DFT results

compound & space group & case & theory & remark & result \\
\hline
non-crystalline InGaZnO (atomic ratio In:Ga:Zn:O = 14.3:14.3:14.3:57.1) & - & substitutional rhenium on the indium site, site-averaged, E$_{F}$ at VBM, referenced to hcp Re and tetragonal In & DFT-r2SCAN & the same calculation in HSE06 failed its lab check; a learned potential made the glass & defect formation energy E$_{f}$ in the +3 charge state -2.40 eV; defect formation energy E$_{f}$ in the +2 charge state -1.35 eV; defect formation energy E$_{f}$ in the +1 charge state 0.42 eV \\
tetragonal URh₂Ge₂ & #139 & - & MACE-MPA-0 (machine-learned potential) & - & atomic volume 17.7 Å3/atom \\
YNi4Zn & P-6m2 & - & DFT-r2SCAN & - & bulk modulus 149 GPa \\
Sr$_{2}$NiCmO$_{6}$ & Fm$\bar{3}$m & - & r²SCAN+U & - & energy separation between the spin-up and spin-down valence band maxima 0.53 eV; opposite-spin conduction band edge above the CBM 2.41 eV \\
K$_{2}$Lu(CO$_{3}$)(PO$_{4}$) & P2$_{1}$/m & - & r²SCAN+U, at the ground state's structure & - & estimated depth of the Ce³⁺ 5d level below the conduction band edge 0.80 eV \\
TlGaBr3 & P21/c & - & r²SCAN+rVV10 & - & atomic volume 32.6 Å3/atom \\
Al$_{2}$Si$_{2}$O$_{7}$ & C2/c & substitutional nitrogen on the oxygen site, Wyckoff site 8f, x = 0.22, y = 0.27, z = 0.37 & r²SCAN with HSE06 band edges & further charges may be stable & PL band width W(300 K) for electron capture by the 0 state 0.86 eV \\
Li$_{2}$Ba$_{2}$SrCaSi$_{2}$N$_{6}$ & C2/c & - & DFT-r2SCAN & - & density 4.47 g/cc; E$_{hull}$ (compound itself excluded from the hull) 29 meV/atom; E$_{coh}$ 4.61 eV/atom \\
In2Ga2N3Sb & R3m & - & DFT-PBEsol & - & N(E) within ~0.2 eV of E$_{F}$ 0.198 states/eV per atom \\
Tl2SnCl6 & Fm-3m & electrons & r²SCAN+SOC & - & thermopower at 300 K for a doping level of 1e+18 cm⁻³ -389 μV K⁻¹; thermopower at 300 K for a doping level of 1e+19 cm⁻³ -200 μV K⁻¹; thermopower at 300 K for a doping level of 1e+20 cm⁻³ -63 μV K⁻¹ \\
Rb$_{2}$Cd$_{2}$Te$_{2}$Se & C2/m & - & r²SCAN+rVV10 & - & calculated lowest direct bandgap including spin-orbit interaction 1.67 eV \\
Rb2MnF6 & Fm-3m & - & r²SCAN+U shifted to the HSE06 gap & - & direct absorption onset at α = 10 μm⁻¹ 6.62 eV; linear absorption coefficient (direct transitions, 589 nm) 0.00 per μm; ideal PCE at 0.5 μm absorber thickness (direct transitions only) 0.0 % \\